tetragonal InN2Sc (No. 129), 2/2 superlattice by PBE => calculated energy band gap 0.5 eV